Calculated properties

We ran r2SCAN+rVV10 with HSE06 band edges on ScB₂(0001) deposited on AlN(0001)B, lattice match 2 (remark: this method failed a lab check: a barrier's change between two metals on one substrate) and found that its Schottky barrier Φ_n is 1.25 eV and its Schottky barrier Φ_p is 4.40 eV.
When Be(0001)/YF₃(010) is calculated with r2SCAN+rVV10 with HSE06 band edges, the Schottky barrier Φ_n is 3.67 eV.
We ran r2SCAN+rVV10 with HSE06 band edges on MnSb(101̄0) deposited on AlInP₂(100) [zincblende (110)] (remark: this method failed a lab check: a barrier's change between two metals on one substrate) and found that its Schottky barrier Φ_n is 0.98 eV and its Schottky barrier Φ_p is 1.21 eV.
We ran r2SCAN with HSE06 band edges on c-BN(001) covered by BaGe (remark: this method failed its lab check) and found that its Schottky barrier Φ_n is 2.72 eV and its Schottky barrier Φ_p is 3.06 eV.
When InTe(111) deposited on hexagonal CdSe(0001)A is calculated with r2SCAN+rVV10 with HSE06 band edges (remark: this method failed a lab check: a barrier's change between two metals on one substrate), the Schottky barrier Φ_n is 0.46 eV and the Schottky barrier Φ_p is 0.99 eV.
We ran r2SCAN+rVV10 with HSE06 band edges on P6/mmm TiB2(10-11) on C2/c Ba2ZnO3(001) (remark: this method failed a lab check: a barrier's change between two metals on one substrate) and found that its Schottky barrier Φ_n is 1.37 eV and its Schottky barrier Φ_p is 3.10 eV.
We ran r2SCAN with hybrid band edges on a-Sc₀.₉Sn₀.₁O₁.₅₅/1L-WS₂ (remark: a learned potential made the glass; this method failed its lab check) and found that its conduction band offset (Sc₀.₉Sn₀.₁O₁.₅₅ relative to WS₂) is 2.176 eV and its valence band offset (hole barrier) is 1.15 eV.
We ran r2SCAN+rVV10 with HSE06 band edges on Pm-3m ScAl3(110) on Pnma LaLuO3(100) (remark: this method failed a lab check: a barrier's change between two metals on one substrate) and found that its Schottky barrier Φ_n is 2.83 eV and its Schottky barrier Φ_p is 3.72 eV.
When Yb3Ge5 on AlSb(001) is calculated with r2SCAN with HSE06 band edges (remark: this method failed a lab check: a barrier's change between two contacts on one III–V crystal; this method failed a lab check: a barrier's change between two nitrides or other such compounds on Si or Ge), the Schottky barrier Φ_n is 0.837 eV and the Schottky barrier Φ_p is 0.734 eV.
When Zr₂Ni(110) deposited on SrSb₂O₆(112̄0) is calculated with r2SCAN+rVV10 with HSE06 band edges (remark: this method failed a lab check: a barrier's change between two metals on one substrate), the Schottky barrier Φ_n is 0.74 eV and the Schottky barrier Φ_p is 4.11 eV.
We ran r2SCAN+rVV10 with HSE06 band edges on Rh(001)/YF₃(001) and found that its Schottky barrier Φ_n is 4.84 eV.
When Ag(111)/1L-MoS₂ is calculated with r2SCAN+rVV10 with HSE06 band edges (remark: this method failed a lab check: a barrier's change between two contacts, against spectra), the Schottky barrier Φ_n is 0.312 eV and the Schottky barrier Φ_p is 1.77 eV.